Crystal, Space group, Theory, Remark, Result
TlBr, #216, PBE, -, net magnetic moment 0.00 μB/formula unit
Ga2Mg2S5, #164, vdW-DF3-opt2, -, total magnetic moment per formula unit 0.00 μB
MnNi3La2Si4, #115, LDA, another spin order may be lower, total magnetization per formula unit 2.24 Bohr magnetons
Ni5O6, #12, r²SCAN, -, total spin moment 0.00 μB per formula unit
FeHfSb, #186, r2SCAN+SOC, another spin order may be lower, magnetic moment 1.26 μB/formula unit
Sb2AsS2, #12, r²SCAN, -, magnetic moment per formula unit 0.00 μB
KCo(HCO2)3, #182, r2SCAN+U, -, net moment per formula unit 0.00 μB
LiCaAl3N4, I41/a, r²SCAN, -, magnetic moment 0.00 μB per formula unit
VScBa2O6, #225, r²SCAN, -, net moment per formula unit 0.00 μB
AsClF4, Cmcm, r2SCAN+D4, -, net magnetic moment 0.00 μB/formula unit
InPt2Y, #225, r²SCAN, -, magnetic moment per formula unit 0.00 μB
InSc3N4, #221, r²SCAN, -, total magnetic moment 0.00 μB/formula unit
Zr2PNI2, P21/m, r2SCAN+D4, -, total moment μ_tot 0.00 μB per formula unit
NaLaNiO4, P4/nmm, r2SCAN+rVV10, the magnetic order is undecided, magnetic moment 0.06 μB per formula unit
CrB-type NbB, Cmcm, PBE, -, total magnetization per formula unit 0.00 Bohr magnetons
CoFeMn2As8, #12, PBEsol, another spin order may be lower, magnetic moment 1.00 μB/formula unit